First-principles data

r2SCAN meta-GGA run on Pd12Ag3Sb in #123 finished: per-atom electron population of the occupied Pd(4d) states = 9.4, centroid of the occupied Pd 4d PDOS (EF = 0) = -2.37 eV, per-atom electron population of the occupied Ag(4d) states = 9.8, centroid of the occupied Ag 4d PDOS (EF = 0) = -4.23 eV, per-atom electron population of the occupied Sb(5s) states = 1.6, centroid of the occupied Sb 5s PDOS (EF = 0) = -9.93 eV
r2SCAN meta-GGA run on NiRhVS4 in #74 finished: main component Vzz of the EFG tensor at V = -3.22 ×10²¹ V/m², vanadium electric field gradient (EFG) asymmetry parameter = 0.74, absolute value of the nuclear quadrupole coupling constant of vanadium = 4.05 MHz, highest ν_NQR(V) = 0.818 MHz
r2SCAN meta-GGA run on La2CoPt3As4 in #115 (remark: metallic, and in good metals electrons carry most of the heat) finished: B/G = 2.56, vl = 4.30 km s⁻¹, transverse sound velocity = 2.18 km s⁻¹, Debye sound velocity vD = 2.44 km s⁻¹, Debye temperature = 271 K, minimum lattice thermal conductivity = 0.67 W/(m·K)
DFT (PBEsol) run on TiCoNiGa in #119, at 4 GPa finished: volume = 11.8 A^3/atom
r2SCAN+rVV10 run on EuUBr6 in #15 finished: E above hull = 11 meV atom⁻¹, crystal binding energy relative to isolated atoms = 4.03 eV per atom, calculated density = 4.88 g cm⁻³, formation energy with SOC = -1.866 eV per atom
HSE06 hybrid DFT run on AlCrTi2Ta2O12 in #65 finished: maximum local magnetic moment = 2.45 μ_B, saturation magnetic polarisation Js = 0.00 T, energetic preference for ferromagnetism over the lowest-lying alternative ordering = -2 meV per magnetic atom
rev-vdW-DF2 run on AgAuIn2 in #38 (remark: doubtful: it includes the strain energy of another functional's geometry) finished: formation energy from the elements = -0.11 eV per atom
r2SCAN meta-GGA run on Cu3GaSe4 in #121 finished: interband contribution to ε2 at 0.5 eV = 27, interband contribution to ε2 at 0.75 eV = 20, interband contribution to ε2 at 1 eV = 6.9, interband contribution to ε2 at 1.25 eV = 3.4, interband contribution to ε2 at 1.5 eV = 1.4, interband contribution to ε2 at 2 eV = 0.53
r2SCAN meta-GGA run on Rb6PoO6 in #148 finished: effective mass of holes in the a–b plane = 9.1 m₀, mh* (∥ c) = 16 m₀
r2SCAN meta-GGA run on NaErS2 in #166 finished: mean onsite force constant of the sodium atoms = 34 N/m, mean onsite force constant of the erbium atoms = 146 N/m, mean onsite force constant of the sulfur atoms = 106 N/m
HSE06 hybrid DFT run on β-boron suboxide finished: computed bandgap energy = 2.77 eV
HSE06 hybrid DFT run on MgOs2O6 in #34 finished: formation energy from the elements = -1.29 eV per atom
r2SCAN meta-GGA run on iron mononitride (FeN) in #186 finished: formation energy from the elements = -0.12 eV per atom
r2SCAN+rVV10 run on Ba2Zn11Mn2As2Te6Se6 in #115 finished: computed bandgap energy = 0.67 eV
r2SCAN meta-GGA run on Mg8In3Bi2 in #65 finished: Drude plasma energy ħΩ_p = 3.54 eV, root-mean-square Fermi velocity = 6.21 ×10⁵ m/s, figure of merit ρ0λ = 26.0 ×10⁻¹⁶ Ω m², minimum plasma frequency = 3.29 eV, largest principal plasma frequency = 3.96 eV, ρλ product along the best axis = 21.4 ×10⁻¹⁶ Ω m²
PET-MAD-S 1.6 (machine-learned potential) run on Fr2ScInI6 in #225 (remark: without LO-TO splitting) finished: highest-frequency Γ mode without LO–TO splitting = 188 1/cm
PBEsol+SOC run on D03 TaW3 finished: energy of the highest-frequency phonon mode = 26 meV
r2SCAN meta-GGA run on Lu7YO12 in #24 finished: stiffness coefficient c11 = 244 GPa, stiffness coefficient c12 = 120 GPa, stiffness coefficient c13 = 120 GPa, stiffness coefficient c22 = 244 GPa, stiffness coefficient c23 = 120 GPa, stiffness coefficient c33 = 245 GPa
HSE06 hybrid DFT run on CoMn3O8 in #166 finished: computed bandgap energy = 2.57 eV
AMSET without the carriers' screening of phonons (r2SCAN's bands fitted to HSE06's, with spin-orbit coupling) run on ZnInON in Pca21 finished: polar optical phonon (POP) fraction of intrinsic hole scattering at 600 K = 86 %, p-type power factor anisotropy at 600 K (AMSET, best-axis peak over worst-axis value at the same doping) = 6.3, p-type PF_max (AMSET, best axis, 600 K) = 12.8 μW/(cm K²), electrical conductivity σ computed with AMSET for 10¹⁹ cm⁻³ hole doping at 600 K = 4 S/cm, μp from AMSET at 600 K and 10¹⁹ holes/cm³ = 3 cm²/Vs
r2SCAN meta-GGA run on LiIrSi2O6 in #146 finished: volume = 8.6 A^3/atom
r2SCAN meta-GGA run on Sc2RhGe2 in #127 finished: average partial charge on scandium by Bader partitioning = 1.53 e, average partial charge on rhodium by Bader partitioning = -1.06 e, average partial charge on germanium by Bader partitioning = -1.00 e
r2SCAN meta-GGA run on ScTaSn in #129 finished: fractional change in magnetic moment per fractional change in volume = 0.10, bulk modulus of elasticity = 110 GPa
DD-RSH-CAM run on orthorhombic zirconium molybdate, -1% uniaxial strain along [001] finished: computed smallest direct gap = 6.583 eV